Formula  Symmetry  Case  Method  Result  lab value
PtIn2GeS5  Cmcm  -  PET-MAD, harmonic, on a structure that the potential relaxed and DFT didn't  MLIP ratio of the top to the bottom of the first phonon gap (1 if gapless) 1; zero-point vibrational energy (ZPVE) from a machine-learning interatomic potential 37.6 meV/atom; vibrational contribution to the entropy at T = 298 K (ML potential) 273.6 J/(mol K)  -
La2YTa2SbO12  C2/c  -  a learned potential, harmonic, on a structure that the potential relaxed and DFT didn't  MLIP ratio of the top to the bottom of the first phonon gap (1 if gapless) 1.05; zero-point vibrational energy (ZPVE) from a machine-learning interatomic potential 67.0 meV/atom; vibrational contribution to the entropy at T = 298 K (ML potential) 356 J/(mol K)  -
Ca5Al9  R-3m  element: Al  a learned potential, harmonic, on a structure that the potential relaxed and DFT didn't  MLIP ratio of the top to the bottom of the first phonon gap (1 if gapless) 1.06; zero-point vibrational energy (ZPVE) from a machine-learning interatomic potential 36.4 meV/atom; vibrational contribution to the entropy at T = 298 K (ML potential) 403 J/(mol K); Al phonon band center (MLIP) 214 cm^-1; rms displacement of Al along one axis at 298 K from a machine-learned potential 0.097 Å  -
LaNiB  Cmce  -  PET-MAD, harmonic, on a structure that the potential relaxed and DFT didn't  MLIP ratio of the top to the bottom of the first phonon gap (1 if gapless) 1.08; zero-point vibrational energy (ZPVE) from a machine-learning interatomic potential 44.1 meV/atom; vibrational contribution to the entropy at T = 298 K (ML potential) 91.8 J/(mol K)  -
Ga(CO3)F  Pnma  -  PET-MAD, harmonic, on a structure that the potential relaxed and DFT didn't  MLIP ratio of the top to the bottom of the first phonon gap (1 if gapless) 1.43; zero-point vibrational energy (ZPVE) from a machine-learning interatomic potential 99.7 meV/atom; vibrational contribution to the entropy at T = 298 K (ML potential) 96.6 J/(mol K)  -
ZrCuGeSi  P4/nmm  -  a learned potential, harmonic, on a structure that the potential relaxed and DFT didn't  MLIP ratio of the top to the bottom of the first phonon gap (1 if gapless) 1.16; zero-point vibrational energy (ZPVE) from a machine-learning interatomic potential 37.5 meV/atom; vibrational contribution to the entropy at T = 298 K (ML potential) 114.8 J/(mol K)  -
BaY2SnSe6  C2/m  -  PET-MAD, harmonic, on a structure that the potential relaxed and DFT didn't  MLIP ratio of the top to the bottom of the first phonon gap (1 if gapless) 1.1; zero-point vibrational energy (ZPVE) from a machine-learning interatomic potential 23.7 meV/atom; vibrational contribution to the entropy at T = 298 K (ML potential) 396 J/(mol K)  -
Na2BeF4  Ama2  element: Na  a learned potential, harmonic, on a structure that the potential relaxed and DFT didn't  MLIP ratio of the top to the bottom of the first phonon gap (1 if gapless) 1.12; zero-point vibrational energy (ZPVE) from a machine-learning interatomic potential 61.3 meV/atom; vibrational contribution to the entropy at T = 298 K (ML potential) 163.8 J/(mol K); Na phonon band center (MLIP) 192 cm^-1  -
BaGdO  P4/nmm  -  PET-OMat, harmonic, on a structure that the potential relaxed and DFT didn't  MLIP ratio of the top to the bottom of the first phonon gap (1 if gapless) 1.32; zero-point vibrational energy (ZPVE) from a machine-learning interatomic potential 31.3 meV/atom; vibrational contribution to the entropy at T = 298 K (ML potential) 122.4 J/(mol K)  -
InMoN2  C2/m  -  PET-OMat, harmonic, on a structure that the potential relaxed and DFT didn't  MLIP ratio of the top to the bottom of the first phonon gap (1 if gapless) 1.09; zero-point vibrational energy (ZPVE) from a machine-learning interatomic potential 57.5 meV/atom; vibrational contribution to the entropy at T = 298 K (ML potential) 104.0 J/(mol K)  -
La3Ni2In7  Cmmm  -  a learned potential, harmonic, on a structure that the potential relaxed and DFT didn't  MLIP ratio of the top to the bottom of the first phonon gap (1 if gapless) 1.03; zero-point vibrational energy (ZPVE) from a machine-learning interatomic potential 21.1 meV/atom; vibrational contribution to the entropy at T = 298 K (ML potential) 520 J/(mol K)  -
Y2Ge  I212121  -  PET-OMat, harmonic, on a structure that the potential relaxed and DFT didn't  MLIP ratio of the top to the bottom of the first phonon gap (1 if gapless) 1; zero-point vibrational energy (ZPVE) from a machine-learning interatomic potential 23.7 meV/atom; vibrational contribution to the entropy at T = 298 K (ML potential) 117.6 J/(mol K)  -
AlTa3N6  C2/m  -  a learned potential, harmonic, on a structure that the potential relaxed and DFT didn't  MLIP ratio of the top to the bottom of the first phonon gap (1 if gapless) 1; zero-point vibrational energy (ZPVE) from a machine-learning interatomic potential 78.4 meV/atom; vibrational contribution to the entropy at T = 298 K (ML potential) 175 J/(mol K)  -
GeTeSe  P21/c  -  PET-MAD, harmonic, on a structure that the potential relaxed and DFT didn't  MLIP ratio of the top to the bottom of the first phonon gap (1 if gapless) 1.17; zero-point vibrational energy (ZPVE) from a machine-learning interatomic potential 26.1 meV/atom; vibrational contribution to the entropy at T = 298 K (ML potential) 125.1 J/(mol K)  -
Y11Ga20CrO48  C2  -  a learned potential, harmonic, on a structure that the potential relaxed and DFT didn't  MLIP ratio of the top to the bottom of the first phonon gap (1 if gapless) 1.02; zero-point vibrational energy (ZPVE) from a machine-learning interatomic potential 70.3 meV/atom; vibrational contribution to the entropy at T = 298 K (ML potential) 1408 J/(mol K)  -
Gd2TiGeO7  Imma  -  a learned potential, harmonic, on a structure that the potential relaxed and DFT didn't  MLIP ratio of the top to the bottom of the first phonon gap (1 if gapless) 1; zero-point vibrational energy (ZPVE) from a machine-learning interatomic potential 67.2 meV/atom; vibrational contribution to the entropy at T = 298 K (ML potential) 211 J/(mol K)  -
SrFeAsO  Imm2  -  PET-OMat, harmonic, on a structure that the potential relaxed and DFT didn't  MLIP ratio of the top to the bottom of the first phonon gap (1 if gapless) 1.04; zero-point vibrational energy (ZPVE) from a machine-learning interatomic potential 39.2 meV/atom; vibrational contribution to the entropy at T = 298 K (ML potential) 120.4 J/(mol K)  -
LaBO3  Pnma  -  a learned potential, harmonic, on a structure that the potential relaxed and DFT didn't  MLIP ratio of the top to the bottom of the first phonon gap (1 if gapless) 1.56; zero-point vibrational energy (ZPVE) from a machine-learning interatomic potential 92.5 meV/atom; vibrational contribution to the entropy at T = 298 K (ML potential) 88.5 J/(mol K)  -
BaGe2O4  P21/c  -  PET-MAD, harmonic, on a structure that the potential relaxed and DFT didn't  MLIP ratio of the top to the bottom of the first phonon gap (1 if gapless) 1.07; zero-point vibrational energy (ZPVE) from a machine-learning interatomic potential 61.1 meV/atom; vibrational contribution to the entropy at T = 298 K (ML potential) 169.4 J/(mol K)  -
SrMn(CO3)2  R-3  -  PET-OMat, harmonic, on a structure that the potential relaxed and DFT didn't  MLIP ratio of the top to the bottom of the first phonon gap (1 if gapless) 1.05; zero-point vibrational energy (ZPVE) from a machine-learning interatomic potential 95.1 meV/atom; vibrational contribution to the entropy at T = 298 K (ML potential) 201 J/(mol K)  -
HfSbSiSe6  C2/m  -  PET-MAD, harmonic, on a structure that the potential relaxed and DFT didn't  MLIP ratio of the top to the bottom of the first phonon gap (1 if gapless) 1.14; zero-point vibrational energy (ZPVE) from a machine-learning interatomic potential 28.1 meV/atom; vibrational contribution to the entropy at T = 298 K (ML potential) 351.0 J/(mol K)  -
YCu3O3  P2/c  -  PET-MAD, harmonic, on a structure that the potential relaxed and DFT didn't  MLIP ratio of the top to the bottom of the first phonon gap (1 if gapless) 1; zero-point vibrational energy (ZPVE) from a machine-learning interatomic potential 53.2 meV/atom; vibrational contribution to the entropy at T = 298 K (ML potential) 186.2 J/(mol K)  -
ordered In0.5Ga1.5O3  C2/c  -  PET-MAD, harmonic, on a structure that the potential relaxed and DFT didn't  MLIP ratio of the top to the bottom of the first phonon gap (1 if gapless) 1; zero-point vibrational energy (ZPVE) from a machine-learning interatomic potential 69.6 meV/atom; vibrational contribution to the entropy at T = 298 K (ML potential) 92.0 J/(mol K)  -
YV5Co3  Pmm2  -  PET-OMat, harmonic, on a structure that the potential relaxed and DFT didn't  MLIP ratio of the top to the bottom of the first phonon gap (1 if gapless) 1; zero-point vibrational energy (ZPVE) from a machine-learning interatomic potential 36.0 meV/atom; vibrational contribution to the entropy at T = 298 K (ML potential) 265.5 J/(mol K)  -
BaPbCr2O5  Pnma  -  PET-OMat, harmonic, on a structure that the potential relaxed and DFT didn't  MLIP ratio of the top to the bottom of the first phonon gap (1 if gapless) 1.04; zero-point vibrational energy (ZPVE) from a machine-learning interatomic potential 52.6 meV/atom; vibrational contribution to the entropy at T = 298 K (ML potential) 222.3 J/(mol K)  -
YMgAuO3  R3m  -  PET-MAD, harmonic, on a structure that the potential relaxed and DFT didn't  MLIP ratio of the top to the bottom of the first phonon gap (1 if gapless) 1; zero-point vibrational energy (ZPVE) from a machine-learning interatomic potential 58.1 meV/atom; vibrational contribution to the entropy at T = 298 K (ML potential) 141.6 J/(mol K)  -
Ca4MnO5  I4/m  -  a learned potential, harmonic, on a structure that the potential relaxed and DFT didn't  MLIP ratio of the top to the bottom of the first phonon gap (1 if gapless) 1; zero-point vibrational energy (ZPVE) from a machine-learning interatomic potential 55.3 meV/atom; vibrational contribution to the entropy at T = 298 K (ML potential) 203 J/(mol K)  -
HfO(C2O4)  C2/c  -  PET-MAD, harmonic, on a structure that the potential relaxed and DFT didn't  MLIP ratio of the top to the bottom of the first phonon gap (1 if gapless) 1.16; zero-point vibrational energy (ZPVE) from a machine-learning interatomic potential 106.0 meV/atom; vibrational contribution to the entropy at T = 298 K (ML potential) 134.4 J/(mol K)  -
LuBiO3  R3c  -  a learned potential, harmonic, on a structure that the potential relaxed and DFT didn't  MLIP ratio of the top to the bottom of the first phonon gap (1 if gapless) 1.04; zero-point vibrational energy (ZPVE) from a machine-learning interatomic potential 52.2 meV/atom; vibrational contribution to the entropy at T = 298 K (ML potential) 131.5 J/(mol K)  -
BaInO  Pbcm  -  a learned potential, harmonic, on a structure that the potential relaxed and DFT didn't  MLIP ratio of the top to the bottom of the first phonon gap (1 if gapless) 1; zero-point vibrational energy (ZPVE) from a machine-learning interatomic potential 25.0 meV/atom; vibrational contribution to the entropy at T = 298 K (ML potential) 124.5 J/(mol K)  -
ZnO3H4  P31c  -  a learned potential, harmonic, on a structure that the potential relaxed and DFT didn't  MLIP ratio of the top to the bottom of the first phonon gap (1 if gapless) 1.23; zero-point vibrational energy (ZPVE) from a machine-learning interatomic potential 192.1 meV/atom; vibrational contribution to the entropy at T = 298 K (ML potential) 124.0 J/(mol K)  -
B4C  Cm  -  a learned potential, harmonic, on a structure that the potential relaxed and DFT didn't  MLIP ratio of the top to the bottom of the first phonon gap (1 if gapless) 1.06; zero-point vibrational energy (ZPVE) from a machine-learning interatomic potential 141.0 meV/atom; vibrational contribution to the entropy at T = 298 K (ML potential) 25.5 J/(mol K)  B4C (R-3m): standard entropy = 27.18 J/(mol K) (298 K)